Computed values

AgZnPS4 in #33, zinc on the sulfur site (ZnS), Wyckoff position 4a at (0.11, 0.75, 0.33), chemical potentials most favourable to the defect; r²SCAN with HSE06 band edges; formation energy with Fermi level at valence band top (charge -2) 7.30 eV; formation energy with Fermi level at valence band top (charge -3) 10.76 eV